First-principles data

- Sr2MnAs2O9 [C2/c]: PBE+U conventional cell volume (56 atoms) 743.1 Å³
- Sn3PbTe4 [Pm-3m]: rVV10+SOC conventional cell volume (Z = 1) 273.8 Å³
- ordered ZnS0.5Se0.5 [P3m1]: r²SCAN conventional cell volume (4 atoms) 84.65 Å³, volume per atom 21.16 Å³
- BaIn2AgZn [I4mm]: LDA conventional cell volume (10 atoms) 242.6 Å³
- CaCu2SiTe3S [Pc]: GGA-PBEsol conventional cell volume 414.0 Å³, number of formula units Z 2
- L12 NiPt3 [Pm-3m]: r²SCAN conventional cell volume 57.29 Å³, number of atoms in the cell 4, volume per atom 14.32 Å³
- NaSrInF6 [P312]: MACE-MPA-0 (machine-learned potential) conventional cell volume (Z = 1) 151.0 Å³
- ZrSSe [P-3m1]: PBE+D3(BJ) conventional cell volume 138.2 Å³, number of atoms in the cell 6
- In4Al3N7 [R3m]: r²SCAN conventional cell volume (hexagonal axes) 559.1 Å³, number of formula units Z 3
- TaSiC2 [P-4m2]: GGA-PBEsol conventional cell volume 48.99 Å³, number of atoms in the cell 4, volume per atom 12.25 Å³
- TiNiSb [F-43m]: rVV10 conventional cell volume (Z = 4) 215.2 Å³, volume per atom 17.93 Å³
- trizinc diantimonide (Zn3Sb2) [P42/nmc]: r²SCAN conventional cell volume 988.4 Å³, number of formula units Z 8, volume per atom 24.71 Å³
- HfTa2Ir3Zn6 [Cmm2]: r²SCAN conventional cell volume (24 atoms) 364.8 Å³
- In2Ga2AsP3 [R3m]: GGA-PBE conventional cell volume (hexagonal axes) 584.3 Å³, number of formula units Z 3
- MgZn7S6O2 [P3m1]: GGA-PBEsol conventional cell volume 277.2 Å³, number of formula units Z 1, volume per atom 17.32 Å³
- CH7P7O4 [Pc]: HSE06+D3 conventional cell volume 562.1 Å³, number of formula units Z 2
- GeSiO4 [P63mc]: GGA-PBEsol conventional cell volume 231.9 Å³, number of formula units Z 2, volume per atom 19.33 Å³
- BaMnP2Se8 [P-3]: GGA-PBEsol conventional cell volume (Z = 1) 282.2 Å³, volume per atom 23.52 Å³
- Na6S5O [P31m]: GGA-PBEsol conventional cell volume (12 atoms) 249.4 Å³
- Ti4CN [I-4m2]: GGA-PBEsol conventional cell volume 152.7 Å³, number of atoms in the cell 12, volume per atom 12.72 Å³
- Sb2Te2S [R3m]: r2SCAN+rVV10 conventional cell volume (hexagonal axes) 444.9 Å³, number of atoms in the cell 15, volume per atom 29.66 Å³
- As2O5 [Pnma]: r2SCAN+rVV10 conventional cell volume (Z = 4) 317.5 Å³
- Ba2ZnBi2 [Ibam]: r2SCAN+rVV10 conventional cell volume (20 atoms) 744.4 Å³
- beta-tin elemental silicon [I41/amd]: GFN1-xTB (tight binding) conventional cell volume (4 atoms) 67.32 Å³
- YHf3N5 [Cmcm]: r²SCAN conventional cell volume 452.2 Å³, number of formula units Z 4
- lanthanum diselenide (LaSe2) [Immm]: BLYP conventional cell volume 385.1 Å³, number of formula units Z 4
- antiperovskite La3AlN: r2SCAN+rVV10 conventional cell volume (Z = 1) 131.3 Å³
- HfGeSi2O8 [I-4m2]: SevenNet-0 (machine-learned potential) conventional cell volume (24 atoms) 248.6 Å³
- RuCuAl2 [P4/mmm]: PW91 conventional cell volume (4 atoms) 54.06 Å³, volume per atom 13.51 Å³
- Cu3BiTe4 [I4/mmm]: GGA-PBEsol conventional cell volume 374.8 Å³, number of formula units Z 2
- YCu2 [Imma]: GGA-PBEsol conventional cell volume 205.8 Å³, number of atoms in the cell 12
- chalcopyrite zinc silicon diphosphide: r2SCAN+D4 conventional cell volume 299.4 Å³, number of formula units Z 4, volume per atom 18.71 Å³